Computed values

formula  space group  functional  second-order elastic constant C44 [GPa]  second-order elastic constant C55 [GPa]  second-order elastic constant C66 [GPa]  second-order elastic constant C15 [GPa]  second-order elastic constant C25 [GPa]  second-order elastic constant C35 [GPa]
Y4SnAsSe2  P2/m  r2SCAN+rVV10  62.3  62.1  49.5  -20.2  18.4  1.0